Calculated properties

## Sr3AlO (strontium aluminum oxide) (Pm-3m, No. 221)
LDA results
remark: without LO-TO splitting
ω_max(Γ): 247 cm-1